{"compound": "Co₂Ni₈Pt₅", "space_group": "C2/m", "method": "r2SCAN", "conventional cell volume [Å³]": 375.0, "number of formula units Z": 2}
{"compound": "RuCoAl₂", "space_group": "I4mm", "method": "PBEsol", "cell volume (32 atoms) [Å³]": 393.2}
{"compound": "Au2AsPO8", "space_group": "C2", "method": "MACE-MPA-0 (machine-learned potential)", "remark": "doubtful: it relaxed to a cell whose proportions differ from the given one's by over 8%", "unit-cell volume (Z = 2) [Å³]": 390.0}
{"compound": "Al₄N₂PAs", "space_group": "I-42m", "method": "HISS", "volume of the conventional unit cell [Å³]": 239.9, "number of atoms in the cell": 16, "volume per atom [Å³]": 15.00}
{"compound": "cohenite (iron carbide)", "method": "LAK", "unit cell volume (Z = 4) [Å³]": 165.6, "volume per atom [Å³]": 10.35}
{"compound": "InCu2Sb", "space_group": "P-6m2", "method": "PBEsol", "unit cell volume (4 atoms) [Å³]": 73.15, "volume per atom [Å³]": 18.29}
{"compound": "TaAu₃Zn₂", "space_group": "P4/mmm", "method": "PBEsol", "volume of the conventional unit cell [Å³]": 95.46, "number of formula units Z": 1}
{"compound": "Cd2Hg2S3Se", "space_group": "P3m1", "method": "r2SCAN", "unit cell volume [Å³]": 212.5, "number of atoms in the cell": 8}
{"compound": "Zr₂Sn₂Se₅S", "space_group": "Pmn2₁", "method": "HSE06+D3", "unit cell volume [Å³]": 498.4, "number of formula units Z": 2, "volume per atom [Å³]": 24.92}
{"compound": "ZrNbMo₂Ge₂", "space_group": "P4mm", "method": "PBEsol", "unit-cell volume (Z = 1) [Å³]": 99.55, "volume per atom [Å³]": 16.59}
{"compound": "VMoPt₁₄", "space_group": "P4/mmm", "method": "r2SCAN", "unit cell volume (16 atoms) [Å³]": 242.1, "volume per atom [Å³]": 15.13}
{"compound": "CdO", "space_group": "Fm-3m", "method": "MACE-MPA-0 (machine-learned potential)", "unit cell volume [Å³]": 108.8, "number of formula units Z": 4, "volume per atom [Å³]": 13.60}